DFT results

With r2SCAN+D3(BJ), we obtain for LiNCO (Cmcm) a volume of the unit cell (16 atoms) of 169.2 Å³.

Calculations on ordered AlAs0.75P0.25 (P-43m) with LAK yield a volume of the unit cell of 182.4 Å³ and a number of atoms in the cell of 8.

Calculations on SnO2 (P6222) with SevenNet-0 (machine-learned potential) yield a volume of the unit cell (9 atoms) of 210.5 Å³ and a volume per atom of 23.39 Å³.

With r2SCAN+rVV10, we obtain for RhLiSe2 (P-3m1) a volume of the unit cell of 70.88 Å³ and a number of atoms in the cell of 4.

With r2SCAN meta-GGA, we obtain for FeYb2S4 (Fd-3m) a volume of the unit cell of 1273 Å³ and a number of formula units Z of 8.

With r2SCAN meta-GGA, we obtain for ScAgCuAl (F-43m) a volume of the unit cell of 259.0 Å³ and a number of formula units Z of 4.

Calculations on Ba6BiB3S12 (P21/c) with r2SCANh yield a volume of the unit cell (88 atoms) of 2287 Å³ and a volume per atom of 25.99 Å³.

With r2SCAN+D3(BJ), we obtain for Be6SeS5 (P31m) a volume of the unit cell (12 atoms) of 192.8 Å³ and a volume per atom of 16.07 Å³.

With r2SCAN+U, we obtain for TiFeO3F (P4_1) a volume of the unit cell of 259.7 Å³ and a number of atoms in the cell of 24.

Calculations on AlCo3Hf2 (Cmmm) with PET-OMat-S (machine-learned potential) yield a volume of the unit cell of 173.9 Å³ and a number of atoms in the cell of 12.

With r2SCAN+rVV10, we obtain for Sn2Au2ScY (P-4m2) a volume of the unit cell of 141.1 Å³, a number of atoms in the cell of 6 and a volume per atom of 23.51 Å³.

Calculations on InAgTe2 chalcopyrite with DFT (PBE) yield a volume of the unit cell (16 atoms) of 562.5 Å³.

Calculations on GaZnMn4C2 (P-6m2) with DFT (PBEsol) yield a volume of the unit cell of 85.49 Å³ and a number of atoms in the cell of 8.

With PET-OMat-S (machine-learned potential), we obtain for vacancy-ordered double perovskite Rb2TeBr6 (Fm-3m) a volume of the unit cell (36 atoms) of 1378 Å³.

Calculations on Au4Ta8N3 (P2/m) with r2SCAN meta-GGA yield a volume of the unit cell of 227.7 Å³ and a number of formula units Z of 1.

Calculations on CaPdSiN (P4/nmm) with MS-PBEl yield a volume of the unit cell of 127.6 Å³ and a number of formula units Z of 2.